Simulation summary

When Co3Sn2S2 (space group R-3m) is calculated with DFT-LDA, the unit-cell volume (hexagonal axes) is 309.0 Å³ and the number of formula units Z is 3.
When Pt₄Al₂P₃I₃ (space group P3m1, no. 156) is calculated with GGA-PBEsol, the unit-cell volume is 245.8 Å³, the number of atoms in the cell is 12 and the volume per atom is 20.48 Å³.
When hcp In (space group P63/mmc) is calculated with DFT-LDA, the unit-cell volume (2 atoms) is 49.45 Å³.
We ran r2SCAN+D3(BJ)-ATM+SOC on FrAgCuPo₂ (space group I4̄m2, no. 119) and found that its unit-cell volume is 331.0 Å³ and its number of formula units Z is 2.
When calcium pyroniobate (space group Cmc2₁, no. 36) is calculated with GGA-PBEsol, the unit-cell volume (44 atoms) is 565.8 Å³.
We ran r²SCAN on K₂Pd₂In (space group P2₁/m, no. 11) and found that its unit-cell volume is 1911 Å³ and its number of formula units Z is 10.
We ran HSE on Na10CaIn8TiS20 (space group P2) and found that its unit-cell volume (Z = 1) is 838.8 Å³.
We ran SevenNet-l3i5 (machine-learned potential) on PdTeS (space group P2₁2₁2₁, no. 19) (remark: doubtful: it relaxed to a cell whose proportions differ from the given one's by over 8%) and found that its unit-cell volume is 298.2 Å³, its number of atoms in the cell is 12 and its volume per atom is 24.85 Å³.